Q: What does HSE06 hybrid DFT give for LiSiC (space group P63/mmc)?
A: The total spin moment is 0.00 μB per formula unit.

Q: What does r2SCAN meta-GGA give for monoclinic Li5Ni3O8 (space group Cm, No. 8)?
A: The total magnetic moment is 0.00 μB/formula unit.

Q: What does r2SCAN+rVV10 give for orthorhombic BaPd2Ga (space group Pmmn, No. 59)?
A: The total spin moment is 0.00 μB/formula unit.

Q: What does r2SCAN meta-GGA give for orthorhombic CaRe2N4 (space group Pnnm, No. 58)?
A: The total magnetic moment per formula unit is 0.00 μB.